DFT results

- double perovskite Ba2LiReO6 (space group Fm-3m): LDA volume of the unit cell 508.4 Å³, number of atoms in the cell 40
- CaSeO4 (space group F-43m): PBEsol volume of the unit cell (Z = 4) 402.2 Å³
- tetragonal GeS2 (space group I-42d): SOGGA volume of the unit cell 275.1 Å³, number of atoms in the cell 12
- La3FePbO8 (space group Cmcm): PBE+U volume of the unit cell (52 atoms) 818.0 Å³
- orthorhombic SrGe2: r2SCAN volume of the unit cell (24 atoms) 650.6 Å³
- ScTaH2 (space group Pmmm): PBEsol volume of the unit cell 44.63 Å³, number of atoms in the cell 4
- TlSbP2S6 (space group P2_1): r2SCAN+rVV10 volume of the unit cell 484.8 Å³, number of formula units Z 2
- InGaSb2 (space group P3m1): LDA volume of the unit cell 123.0 Å³, number of formula units Z 1, volume per atom 30.74 Å³
- W4Ta3Mo9 (space group Pm-3m): PBEsol volume of the unit cell 252.0 Å³, number of formula units Z 1
- rutile PdO2: r2SCAN volume of the unit cell (Z = 2) 64.14 Å³
- Ba2Ni2Pt (space group P-3m1): r2SCAN volume of the unit cell 150.1 Å³, number of atoms in the cell 5
- Dy2MoO6 (space group P2/c): r2SCAN volume of the unit cell 443.9 Å³, number of formula units Z 4